{"compound": "BiRbK2Cl6", "space_group": "Fm-3m", "method": "PET-MAD-S 1.6 (machine-learned potential)", "cell volume [Å³]": 1513, "number of atoms in the cell": 40, "volume per atom [Å³]": 37.84}
{"compound": "Cu2GeAs2", "space_group": "I-42d", "method": "PBEsol", "cell volume (Z = 4) [Å³]": 366.1}
{"compound": "PtErSi", "space_group": "Pnma", "method": "r2SCAN", "cell volume [Å³]": 217.6, "number of formula units Z": 4, "volume per atom [Å³]": 18.13}
{"compound": "Hf2SrBaO6", "space_group": "Pm", "method": "MACE-MPA-0 (machine-learned potential)", "cell volume (10 atoms) [Å³]": 219.2}